Computed values

At the r2SCAN+rVV10 with HSE06 band edges level, monolayer Bi2Se3 on Cr(110) (remark: the sheet didn't stay whole; this method failed a lab check: a barrier's change between two contacts, against spectra) shows a p-type SBH of 1.516 eV. At the DFT (r2SCAN) level, Mg2Au9Ag in P4/mmm shows a unit-cell parameter a of 4.111 Å and a unit-cell parameter c of 12.30 Å. At the r2SCAN+rVV10 level, NaSr2SbO in No. 123 shows a calculated E_g^dir of 0.74 eV and a calculated band gap with SOC of 0.63 eV. At the MACE-MPA-0 (machine-learned potential) level, Mn7CuN2 in No. 123 shows a Voigt–Reuss–Hill shear modulus of 89.08 GPa, an E_Hill of 224.8 GPa, a stiffness matrix element C11 of 297.2 GPa, a stiffness matrix element C12 of 85.18 GPa, a stiffness matrix element C13 of 90.30 GPa and a stiffness matrix element C33 of 289.1 GPa. According to r2SCAN+U, NiGaCrO4 in No. 91 has a conduction-band effective mass of 1.10 m_0. At the DFT (r2SCAN) level, HfTi4N4 in No. 87 shows a free-carrier plasma energy without interband screening of 4.16 eV, an unscreened plasma energy (minimum over polarisation directions) of 3.99 eV, a lowest plasmon energy of 12.48 eV, a −Re(ε)/Im(ε) at a wavelength of 633 nm of 0.33, a solar absorptance of an opaque sample of 36 % and a visible light transmittance of a 10 nm film of 24 %. According to DFT (PBEsol), CuC2N3 in Pnma (remark: doubtful) has a hole conductivity effective mass (directional harmonic mean) of 1.112 m_0. At the DFT (r2SCAN) level, Y2Rh6P in No. 225 shows a real part ε_1 of the complex permittivity for 633 nm light of 3.6 and an imaginary part of the dielectric function at 633 nm of 28. At the r2SCAN+U level, Y4NiMn3O12 in No. 2 shows a mean net atomic charge of Y from Bader analysis of 2.24 e, a mean net atomic charge of Ni from Bader analysis of 1.32 e, a mean net atomic charge of Mn from Bader analysis of 1.86 e and a mean net atomic charge of O from Bader analysis of -1.32 e. At the DFT (r2SCAN) level, TaRuIrGa in No. 119 shows a bulk resistivity times mean free path along the axis where the product is largest of 87.7 ×10⁻¹⁶ Ω m². According to DFT (r2SCAN), SmRh3C in No. 221 has a superconducting Tc at mu* = 0.10 in the absence of 4f moments of 0.00 K and a superconducting Tc at mu* = 0.16 in the absence of 4f moments of 0.00 K. At the r2SCAN with HSE06 band edges level, Al on Li's site in K2LiAlP2 in Ibam shows a ZPL energy for hole capture by the +1 charge state of 1.86 eV, a reorganisation energy λ for hole capture by a centre of charge +1 of 0.26 eV, an avg. phonon energy (h⁺ capture at q = +1) of 34 meV, a lower-bound Huang-Rhys factor for capture of a hole by the defect with charge +1 of 7.7, a classical hole capture barrier from the configuration coordinate diagram (initial charge +1) of 2.43 eV and a peak photon energy emitted if hole capture by the +1 charge state is radiative of 1.60 eV. At the r2SCAN+U level, Rb4U3PuO12 in I4/mmm shows a density-of-states mass of conduction electrons of 21 m_0, an effective density of states for electrons at T = 300 K of 2.4e+21 cm^-3, a ΔE to next CB (same spin) of 0.03 eV, a hole DOS mass m_dh of 26 m_0, a valence-band effective DOS at 300 K of 3.4e+21 cm^-3 and an energy separation to the next valence band of the same spin of 0.03 eV. According to DFT (r2SCAN), Ca2C3 in No. 58 has a hole conductivity effective mass (directional harmonic mean) of 1.380 m_0 and a highest Γ-point phonon frequency of the simulation cell of 1686 cm⁻¹. According to DFT (r2SCAN), YMg5Au6 in No. 10 has a V_zz at the Y nucleus of 1.90 ×10²¹ V/m² and an EFG asymmetry parameter η at the Y site of 0.62. At the r2SCAN+rVV10 level, glassy Se0.63Ge0.37 (remark: a learned potential made the glass; its conductivities tend to be high) shows a 300 K min. thermal conductivity (Cahill-Pohl) of 0.29 W m-1 K-1, a κ_min (Cahill-Pohl, high-T limit) of 0.29 W m-1 K-1, a longitudinal wave velocity of 2.40 km/s and a transverse sound speed c_T of 1.31 km/s. According to r2SCAN+rVV10, CuZn(110) on LaScO3(100) (orthorhombic perovskite structure) (remark: this method failed a lab check: a work of adhesion's change between two substrates) has an interface separation energy of 1.11 J/m^2, a min(W_sep, 2γ_metal) of 1.11 J/m^2 and an angle of contact of 108 deg. According to r2SCAN + spin-orbit coupling, Ag4SiO4 in P42/n (remark: The undoped crystal's own electrons and holes change the coefficient by 10 μV/K or more up to 10¹⁸ per cm³ at 900 K, and the second set's often at heavier doping and lower temperature too. Those values hang on the gap, and on giving electrons and holes the same relaxation time. r2SCAN usually makes a gap too narrow. HSE06 gives these bands a gap of 1.84 eV) has an intrinsic a-axis conductivity per unit relaxation time (σ_a/τ) at T = 600 K of 0.00058 ×10¹⁸ per Ω m s, an intrinsic a-axis conductivity per unit relaxation time (σ_a/τ) at T = 900 K of 0.024 ×10¹⁸ per Ω m s, a c-axis electrical conductivity per relaxation time σ/τ of the undoped material at 600 K of 0.00038 ×10¹⁸ per Ω m s and a c-axis electrical conductivity per relaxation time σ/τ of the undoped material at 900 K of 0.016 ×10¹⁸ per Ω m s. At the r2SCAN with HSE06 band edges level, the H interstitial in K2Si2O5 in No. 9 (at the chemical potential limit most favorable to the defect) shows an energy of defect formation with the Fermi level at the gap centre of 0.83 eV. At the vdW-DF3-opt2 level, Cd2Al2Se3Te2 in P-3m1 shows a lowest ω_opt(Γ) (< 0 if imaginary) of 28.47 cm⁻¹. At the DFT (r2SCAN) level, Pd5AgP in No. 123 shows a real part ε_1 of the complex permittivity for 633 nm light of -4.5 and an imaginary part of the dielectric function at 633 nm of 17. At the DFT (r2SCAN) level, HfCu5Al7 in No. 44 shows a free-carrier plasma energy without interband screening of 4.30 eV, an unscreened plasma energy (minimum over polarisation directions) of 3.51 eV, a lowest plasmon energy of 16.71 eV, a solar absorptance of an opaque sample of 37 %, a visible light transmittance of a 10 nm film of 14 % and a width of the hyperbolic frequency range of 0.00 eV. According to DFT (r2SCAN), SrGa2Al in No. 62 has an imaginary dielectric function ε_2 (interband only) at 0.5 eV of 19, an imaginary dielectric function ε_2 (interband only) at 0.75 eV of 16, an imaginary dielectric function ε_2 (interband only) at 1 eV of 28, an imaginary dielectric function ε_2 (interband only) at 1.25 eV of 20, an imaginary dielectric function ε_2 (interband only) at 1.5 eV of 21 and an imaginary dielectric function ε_2 (interband only) at 2 eV of 22. At the r2SCAN+U shifted to the HSE06 gap level, RbMnHfF7 in Cmcm shows an index of refraction for a-polarized light (589 nm) of 1.51, a refractive index n_b at 589 nm of 1.50 and a refractive index at 589 nm for light polarized along c of 1.50. At the DFT (r2SCAN) level, Mg5Zn3 in No. 139 shows a reflectance at 450 nm of 88 %, a reflectance at 550 nm of 87 %, a reflectance at 633 nm of 87 % and a reflectance at 650 nm of 87 %. At the r2SCAN+rVV10 level, Rb3KAu6S5 in No. 157 shows a volume of 28.3 Å3/atom. According to DFT (r2SCAN), Sr2Au4Ge3As in No. 115 has a DOS at E_F with SOC of 0.38 per eV per atom. At the PET-OMat-S (machine-learned potential) level, TaSTe in F-43m shows a volume of 24.9 Å3/atom. According to hybrid DFT (HSE06), Al on Si's site next to Sc on Si's site in 4H-SiC in P63mc has a spin magnetic moment in the -1 charge state of 1 μB and a spin magnetic moment in the -2 charge state of 0 μB. At the hybrid DFT (HSE06) level, In2Al4N3As3 in No. 156 (applied [0001]–[1-100] shear of +4.5%) shows an electronic density of states near the Fermi level (within about 0.4 eV) of 0.043 states/eV per atom. At the r2SCAN+rVV10 level, Mn2CrS6 in No. 12 shows a V_zz at the Mn nucleus of 0.12 ×10²¹ V/m², an EFG asymmetry parameter η at the Mn site of 0.43, a magnitude of the Mn quadrupole coupling constant of 0.942 MHz, a highest nuclear quadrupole resonance frequency of manganese of 0.273 MHz, a V_zz at the Cr nucleus of -0.40 ×10²¹ V/m² and an EFG asymmetry parameter η at the Cr site of 0.67. At the r2SCAN+rVV10 level, HgAl2Te4 in I-4 shows a density-of-states mass of conduction electrons of 0.35 m_0, an effective density of states for electrons at T = 300 K of 5.3e+18 cm^-3, an energy difference between the first and second conduction bands of 0.91 eV, a hole effective mass m_h* of 0.64 m_0, a hole DOS mass m_dh of 1.4 m_0 and a valence-band effective DOS at 300 K of 4.1e+19 cm^-3.